DFT results

| Formula | Space group | Case | Theory | Remark | Result | experimental value |
|---|---|---|---|---|---|---|
| Ag2PdCa5 | Pbam | - | r2SCAN | - | interband ε2 (3 eV) 3.3; interband ε2 (5 eV) 2.9 | - |
| InCd2AgS4 | I-42m | - | r²SCAN+SOC | - | valence spin splitting 1 meV; valence spin splitting coefficient α 0.05 eV Å; conduction spin splitting 0.00 meV | - |
| RuPt4Cu2Al | P4/mmm | neutral Cu vacancy (next to 4 Al and 8 Pt), 32-atom cell, from the pure elements | r2SCAN | - | formation energy 0.80 eV | - |
| AlSrCsI6 | P312 | - | r2SCAN | - | density 3.643 g/cm³; mean distance to the nearest neighbour 2.965 Å; lattice constant a 7.960 Å; lattice constant c 8.381 Å; mean distance from the Al site to its 6 nearest neighbours 2.791 Å | - |
| In5NbSc6 | Cmmm | - | r2SCAN | - | resistivity times mean free path along worst axis 29.4 ×10⁻¹⁶ Ω m² | - |
| weberite-type FeMgAg2F7(013) slab | - | outermost layer 2 F, subsurface F, from the bulk band edges | r²SCAN+U | - | surface ionization energy 6.50 eV | - |
| Al3GaN4 | Pm | magnesium substitutional on aluminum (Mg_{Al}), 1a (0.5, 0, 0.33) | r²SCAN with HSE06 band edges | further charges may be stable | transition level above valence band (0/-1) 0.89 eV; transition level below conduction band (0/-1) 4.04 eV | - |
| Zn4AgMn | P4/mmm | - | r2SCAN | - | width of hyperbolic range 0.00 eV; mean interband ε2 from 800 to 2500 nm 38 | - |
| In2FeTeSe3 | P1 | - | r²SCAN+rVV10 | - | highest phonon frequency 240 cm-1; highest longitudinal phonon frequency at gamma 240 cm-1; mean phonon frequency 133 cm-1; Debye temperature of the mean phonon frequency 256 K; widest phonon gap 21 cm-1; zero point energy 24.8 meV/atom | - |
| SrHSI | P63mc | - | RPA@r²SCAN | - | formation energy -1.53 eV per atom | - |
| Ga2Na7P5 | P2_1/m | - | r2SCAN | - | mean Bader basin volume (Na) 9.9 Å³; mean Bader basin volume (Ga) 15.7 Å³; mean Bader basin volume (P) 36.5 Å³ | - |
| SrIrAs | I41md | 193Ir Mössbauer spectrum | r2SCAN | - | isomer shift against Ir metal (Ir) 0.36 mm/s | - |
| PdNi2Nb | Pmmn | - | r2SCAN | - | resistivity times mean free path along worst axis 23.4 ×10⁻¹⁶ Ω m² | - |
| CrTiNbO6 | P-421m | - | r²SCAN+U | - | shear modulus 111 GPa; Young's modulus 287 GPa | - |
| MnO2 | Pbcn | - | HSE06 | - | calculated band gap 2.31 eV | MnO2 (β): band gap = 0.26 eV (thermal gap from intrinsic conduction, intrinsic conductivity vs temperature) |
| PuEuF6 | Fm-3m | - | r2SCAN | - | site moments (Eu) 6.30 μB; site moments (Pu) 3.97 μB | - |